First-principles data

formula & symmetry & method & mean density of states in a window of roughly ±0.4 eV centred on E_F [states/eV per atom] \\
\hline
HfMo6P4 & P-6m2 & HSEsol & 0.466 \\
Ba8Pt3S & R-3m & r2SCAN+rVV10 & 0.712 \\